Compound & Space group & Case & Functional & Remark & Result \\
\hline
YKFr$_2$Br$_6$ & #225 & (110) facet, film thickness 8.2 Å & GGA-PBEsol & - & conduction band minimum below the vacuum level 2.10 eV \\
NbTiSc$_2$Ge$_2$ & #115 & - & OFR2 & doubtful: it includes the strain energy of another functional's geometry & formation energy from the elements -0.74 eV/atom \\